{"compound": "zinc-blende SiGe", "space_group": "F-43m", "system": "Sb on Si's site next to a vacancy of Ge, an ordered alloy", "method": "r2SCAN", "remark": "Sb_Si–v_Ge(-1) can rearrange into a lower defect; Sb_Si–v_Ge(-2) can rearrange into a lower defect; Sb_Si–v_Ge can rearrange into a lower defect", "(-/2-) charge transition level above the VBM [eV]": 0.90}
{"compound": "Ge5SSe3Te", "space_group": "R3m", "system": "-1% biaxial strain in the (0001) plane", "method": "PET-OMAD-S (machine-learned potential)", "remark": "without LO-TO splitting", "top zone-centre optical mode [1/cm]": 250}
{"compound": "YAuO3", "space_group": "P21/m", "method": "r2SCAN", "B [GPa]": 102}
{"compound": "LaY3O6", "space_group": "Ia-3", "system": "at 600 K", "method": "r2SCAN", "κL [W m-1 K-1]": 3.6, "κL (isotopically pure) [W m-1 K-1]": 3.6, "lattice thermal conductivity κL for 100 nm grains [W m-1 K-1]": 2.6, "phononic thermal diffusivity [mm²/s]": 1.5, "heat capacity at constant volume (Cv) [MJ/(m³ K)]": 2.50, "heat-capacity-weighted relative anharmonic linewidth (% of phonon frequency)": 3.9}
{"compound": "beta-gallium sesquioxide", "space_group": "C2/m", "system": "zinc atom occupying a gallium lattice site complexed with a zinc atom occupying a gallium lattice site", "method": "HSE06", "remark": "the host may rearrange around Zn_Ga–Zn_Ga(+1)", "spin magnetic moment in the +1 charge state [μ_B]": 1}
{"compound": "CsH2AsO4", "space_group": "Fdd2", "system": "at 300 K", "method": "r2SCAN", "κ_lat (a axis) [W m-1 K-1]": 1.8, "κL along b [W m-1 K-1]": 1.7, "κL,c [W m-1 K-1]": 0.77}
{"compound": "CsGdZnTe3", "space_group": "Cmcm", "method": "r2SCAN+rVV10", "highest magnetic moment on any atom [μ_B]": 7.01, "volume magnetization μ0M [T]": 0.00, "min(E_non-FM) − EFM [meV per magnetic atom]": -1}
{"compound": "LiTmSiO4", "space_group": "Pnma", "method": "r2SCAN", "Bader partial charge averaged over Li sites [e]": 0.91, "Bader partial charge averaged over Tm sites [e]": 2.27, "Bader partial charge averaged over Si sites [e]": 3.30, "Bader partial charge averaged over O sites [e]": -1.62}